Simulation summary

compound  symmetry  functional  result
LiRu₂O₄  Fd-3m  r2SCAN meta-GGA  volume of the unit cell (Z = 8) 593.0 Å³; volume per atom 10.59 Å³
V₁₁CrB₈  P2/m  DFT (PBE)  volume of the unit cell (20 atoms) 196.2 Å³
rock-salt HfN  Fm-3m  DFT (PBE)  volume of the unit cell (Z = 4) 93.86 Å³
In₃AlSn₄  Cmmm  r2SCAN meta-GGA  volume of the unit cell 413.4 Å³; number of formula units Z 2
In₂AlS₄  I-4  MS-B86bl  volume of the unit cell (Z = 2) 378.3 Å³; volume per atom 27.02 Å³
LaZn2Al2  I4/mmm  r2SCAN meta-GGA  volume of the unit cell (10 atoms) 197.6 Å³
La₂AsN  P4/mmm  DFT (PBEsol)  volume of the unit cell 95.30 Å³; number of formula units Z 1
Sc2Br2Cl  C2/m  r2SCAN meta-GGA  volume of the unit cell (Z = 4) 562.6 Å³
Bi₂NiO₆  P4₂/mnm  r2SCAN meta-GGA  volume of the unit cell (Z = 2) 226.3 Å³
HfGeSiO6  P2  DFT (PBEsol)  volume of the unit cell (9 atoms) 162.1 Å³
Cs₂Na₂Tl₂BiSb  Pm  PET-MAD-S 1.6 (machine-learned potential)  volume of the unit cell 320.2 Å³; number of atoms in the cell 8
Al₈SiCN₄S₂  Amm2  r2SCAN meta-GGA  volume of the unit cell (Z = 2) 440.3 Å³
KLiTlP  R3m  PET-OMAD-S (machine-learned potential)  volume of the unit cell (hexagonal axes) 310.5 Å³; number of formula units Z 3; volume per atom 25.87 Å³
BaSr₃Ag₄  Pm  r2SCAN meta-GGA  volume of the unit cell 261.5 Å³; number of atoms in the cell 8
TaNbF8  Cmmm  optB86b-vdW  volume of the unit cell 267.1 Å³; number of formula units Z 2; volume per atom 13.36 Å³
NiWO₄  P2/c  BEEF-vdW  volume of the unit cell 132.8 Å³; number of formula units Z 2; volume per atom 11.07 Å³
Mg₃ZnTeSe₃  Imma  DFT (PBEsol)  volume of the unit cell 682.3 Å³; number of formula units Z 4
Na₂Ti₃Cl₈  R-3m  r²SCAN+U  volume of the unit cell (hexagonal axes) 956.3 Å³; number of atoms in the cell 39
hexagonal TiB₂  -  DFT (PBEsol)  volume of the unit cell (3 atoms) 25.13 Å³
Ir₂Co₇Ni  P3m1  DFT (PBEsol)  volume of the unit cell 114.0 Å³; number of atoms in the cell 10
Na₄SnO₄  P-1  r²SCAN+rVV10  volume of the unit cell (Z = 2) 263.5 Å³
Co₄PtGa₅  P4/mmm  r2SCAN meta-GGA  volume of the unit cell (10 atoms) 123.0 Å³
In₂Ga₂SSe₃  Pm  r²SCAN+D4  volume of the unit cell 211.1 Å³; number of formula units Z 1; volume per atom 26.38 Å³
Ba₂Ge₂AsP₃  C2  HSE06 hybrid DFT  volume of the unit cell 423.2 Å³; number of formula units Z 2; volume per atom 26.45 Å³
Ba₆Mg₁₁F₃₄  P-1  r2SCAN meta-GGA  volume of the unit cell (Z = 1) 671.2 Å³; volume per atom 13.16 Å³
CdMgSSe  P3m1  MACE-MPA-0 (machine-learned potential)  volume of the unit cell (4 atoms) 106.9 Å³
CaMg₂Bi₂  P-3m1  DFT (PBE)  volume of the unit cell 155.0 Å³; number of formula units Z 1
Tl₃ScIn₂Se₆  C2/m  r²SCAN+rVV10  volume of the unit cell (Z = 2) 635.8 Å³; volume per atom 26.49 Å³
Ti₃PtZn₂  P4mm  DFT-LDA  volume of the unit cell 88.71 Å³; number of formula units Z 1; volume per atom 14.79 Å³
SnC₂Si₉  Cm  PET-OMAD-S (machine-learned potential)  volume of the unit cell 399.9 Å³; number of atoms in the cell 24; volume per atom 16.66 Å³
Pb₃Ta₄O₁₃  R3m  HSE06 hybrid DFT  volume of the unit cell (hexagonal axes) 888.0 Å³; number of atoms in the cell 60
Sc₂YLuO₆  P3m1  SevenNet-l3i5 (machine-learned potential)  volume of the unit cell 123.3 Å³; number of formula units Z 1